Simulation summary

r2SCAN predicts that the Ca-Lu-Zn compound CaLuZn4 in F-43m has a conventional cell volume (24 atoms) of 444.4 Å³.
r2SCAN gives La2ZrIrP2O2 in P-4m2 a unit-cell volume (8 atoms) of 150.3 Å³ and a volume per atom of 18.79 Å³.
r2SCAN predicts that Nb2BSb in P63/mmc has a unit cell volume (Z = 2) of 132.1 Å³.
r2SCAN+U predicts that cesium copper rhenium fluoride (Cs8Cu6ReF18) in Fm-3m has a cell volume (132 atoms) of 6996 Å³ and a volume per atom of 53.00 Å³.
r2SCAN+D3(BJ) predicts that ordered Cd0.5Hg0.5Se in P-4m2 has a cell volume of 115.4 Å³, a number of atoms in the cell of 4 and a volume per atom of 28.84 Å³.
r2SCAN gives zinc molybdenum technetium nitride (Zn2MoTc2N6) in Cm a conventional cell volume (Z = 2) of 225.5 Å³ and a volume per atom of 10.25 Å³.
PET-MAD-S 1.6 (machine-learned potential) gives ordered CdS0.5Te0.5 in P4/mmm a unit cell volume (4 atoms) of 97.42 Å³.
EAM (force field) predicts that the Ni-Cu compound Ni2Cu5 in C2/m has a unit cell volume (14 atoms) of 163.7 Å³.
SevenNet-l3i5 (machine-learned potential) gives barium scandium gold telluride (BaScAuTe3) in Cmcm a cell volume V of 752.0 Å³ and a number of atoms in the cell of 24.
r2SCAN predicts that the V-Zn-Hg-Ga compound VZnHgGa in Pmmm has a unit cell volume (4 atoms) of 62.54 Å³.
HSE06+D3 predicts that Bi2O3 (bismuth trioxide) in R3m has a volume of the unit cell (hexagonal axes) of 283.1 Å³ and a number of formula units Z of 3.
r2SCAN predicts that YNiRh4Ga2 in P4/mmm has a volume of the conventional unit cell (Z = 1) of 117.4 Å³.
r2SCAN predicts that La2Au4Zn2AlGa in C222 has a conventional cell volume of 419.9 Å³ and a number of atoms in the cell of 20.
PBEsol predicts that AlB3As4 in P-43m has a volume of the unit cell (8 atoms) of 127.0 Å³ and a volume per atom of 15.87 Å³.
r2SCAN-L gives the Mg-Hf-Rh-Ga compound MgHfRhGa in F-43m a cell volume V of 268.1 Å³ and a number of formula units Z of 4.
rVV10 predicts that titanium cobalt telluride (TiCoTe4) in P2/m has a unit cell volume (Z = 1) of 157.3 Å³.